First-principles data

BaMgO2 in P3_121, #152 was studied in diffusion Monte Carlo on cohesion (with LDA's fixed nodes, against r2SCAN), where its DMC correction to the cohesive energy equals -0.05 eV atom⁻¹.

Li4TeO5 in I4/m was studied in diffusion Monte Carlo on cohesion (with LDA's fixed nodes, against r2SCAN), where its DMC correction to the cohesive energy equals -0.09 eV atom⁻¹.